First-principles data

Zn3Ag2La2 (space group C2/m) by r2SCAN meta-GGA → resistivity times mean free path along worst axis 20.0 ×10⁻¹⁶ Ω m²
Sn2In2Mg4CaSr (space group Amm2) by r2SCAN meta-GGA (remark: without LO-TO splitting) → top optical phonon 257 cm⁻¹
Ni3V2O8 (space group Cmce), Ni 2p3/2 core level by HSE06 hybrid DFT → binding energy from the valence band top 851.37 eV
Re3Nd2Si5 (space group P4/mnc) by r2SCAN meta-GGA → plasma frequency 1.74 eV, rms Fermi velocity 2.43 ×10⁵ m/s, resistivity times mean free path 41.4 ×10⁻¹⁶ Ω m², lowest plasma frequency 1.11 eV, highest plasma frequency 2.58 eV, resistivity times mean free path along best axis 19.5 ×10⁻¹⁶ Ω m²
Ti4Ta2WMo2 (space group P-1) by r2SCAN meta-GGA → absorption of a small sphere in water (400 to 700 nm) 13 μm²/μm³, absorption of a small sphere in water (700 to 1350 nm) 3.9 μm²/μm³
In8PtMg2 (space group P4/mmm) by r2SCAN meta-GGA → electrons per atom (filled shells, Pt 5d) 9.0, band centre from the Fermi level (filled shells, Pt 5d) -3.69 eV, electrons per atom (filled shells, In 5s) 1.2, band centre from the Fermi level (filled shells, In 5s) -5.28 eV, electrons per atom (filled shells, In 5p) 2.1, band centre from the Fermi level (filled shells, In 5p) -3.58 eV
ullmannite-type IrBiTe by r2SCAN with spin–orbit coupling (remark: The undoped crystal's own electrons and holes change the coefficient by 10 μV/K or more up to 10¹⁸ per cm³ at 600 K and up to 10¹⁹ at 900 K, and the second set's often at heavier doping and lower temperature too. Those values hang on the gap, and on giving electrons and holes the same relaxation time. r2SCAN usually makes a gap too narrow. HSE06 gives these bands a gap of 0.86 eV) → undoped Seebeck coefficient with scattering by density of states (300 K) -43 μV/K, undoped Seebeck coefficient with scattering by density of states (600 K) 124 μV/K, undoped Seebeck coefficient with scattering by density of states (900 K) 97 μV/K
TiFeRhAl (space group F-43m), (111) surface, ending in Ti over Rh by r2SCAN meta-GGA → work function 3.33 eV
PtFeSr2O6 (space group P2_1/c), 600 K by r2SCAN+U → lattice thermal conductivity within one 100 nm grain (a) 1.4 W/(m K), lattice thermal conductivity within one 100 nm grain (b) 1.5 W/(m K), lattice thermal conductivity within one 100 nm grain (c) 1.3 W/(m K)
GaTa2C (space group R-3m) by r2SCAN-L → volume 14.5 Å³ per atom
Zr2ZnN (space group P63/mmc) by r2SCAN meta-GGA → energy of formation -1.06 eV per atom
CdSnGeAsP (space group P1) by r2SCAN meta-GGA → mean Bader basin volume (Cd) 22.1 Å³, mean Bader basin volume (Sn) 24.9 Å³, mean Bader basin volume (Ge) 20.9 Å³, mean Bader basin volume (As) 27.2 Å³, mean Bader basin volume (P) 25.6 Å³
V2B3 (space group Cmcm) by r2SCAN meta-GGA → unscreened plasma energy of free electrons 4.62 eV, least unscreened plasma energy over polarisations 4.10 eV, sunlight absorbed by an opaque piece 41 %, daylight through a 10 nm film 22 %, width of hyperbolic range 0.00 eV, mean interband ε2 from 800 to 2500 nm 35
chalcopyrite CdSnAs2 (space group I-42d) by r2SCAN+rVV10 → states at the Fermi level per eV per atom of its element (Cd 4d) 0.00, states at the Fermi level per eV per atom of its element (Sn 5s) 0.00, states at the Fermi level per eV per atom of its element (Sn 5p) 0.00, states at the Fermi level per eV per atom of its element (As 4s) 0.00, states at the Fermi level per eV per atom of its element (As 4p) 0.002
NbTlH2Cl8 (space group P-1) by r2SCAN+rVV10 → energy of formation -1.22 eV per atom
CuBa2TeO6 (space group C2/m) by r2SCAN+U → net moment 0.00 μB per atom
Cu10Te4S13 (space group Cm), N atom occupying a S lattice site, Wyckoff 2a (0.96, 0, 0.22), at the chemical potential limit that most favors the defect by r2SCAN with HSE06 band edges (remark: further charges may be stable) → formation energy with Fermi level at valence band top (charge -1) 3.90 eV
Sc3Cu3SeS5 (space group P31m) by SOGGA (remark: doubtful: it relaxed to a cell whose proportions differ from the given one's by over 8%) → mean electron mass 1.12 electron masses
ZnRh4Mg3 (space group R-3m) by r2SCAN meta-GGA → nearest neighbours (Mg–Rh) 2.61 Å, nearest neighbours (Rh–Zn) 2.61 Å
half-Heusler SnNiZr (space group F-43m) by r2SCAN meta-GGA → isotropic shear modulus 81.0 GPa, isotropic Young's modulus 202 GPa, isotropic Poisson's ratio 0.245, elastic constant C11 257 GPa, elastic constant C12 69.5 GPa, elastic constant C13 69.5 GPa [measured: shear modulus = 75.1 GPa (half-Heusler, isotropic polycrystal, printed as c44, RUS), Young's modulus = 187.7 GPa (half-Heusler, polycrystal, hot-pressed, RUS), Poisson's ratio = 0.262 (half-Heusler, polycrystal, PECS sintered)]
Tl(0001) on N-ended Ta2N(−12−11) (ε-Fe2N structure) by r2SCAN+rVV10 → work of separation 1.42 J/m², work of adhesion (at most twice the metal's surface energy) 0.94 J/m², contact angle 0 degrees, spacing 1.81 Å
Ta4Co5As5 (space group I-4), N on As's site, site 8g at 0.09 0.21 0.75 by HSE06 hybrid DFT → transition level above valence band (+1/0) 1.07 eV, transition level below conduction band (+1/0) 0.82 eV, transition level above valence band (0/-2) 1.17 eV, transition level below conduction band (0/-2) 0.71 eV
FeSn2B2O6 (space group C2/m) by r2SCAN+U+rVV10 → energy of formation -1.91 eV per atom
Y6C2PSe3 (space group C2/m) by r2SCAN meta-GGA → elastic constant (C11) 198 GPa, elastic constant (C12) 37.1 GPa, elastic constant (C13) 48.7 GPa, elastic constant (C22) 184 GPa, elastic constant (C23) 67.0 GPa, elastic constant (C33) 172 GPa